Simulation summary

| Compound | Space group | Method | Hull distance [meV/atom] | Cohesive energy of the solid [eV atom⁻¹] | Volumetric mass density [g cm⁻³] |
|---|---|---|---|---|---|
| ClPS₂Sr₄ | I4/mmm | r2SCAN+rVV10 | 9 | 4.58 | 3.56 |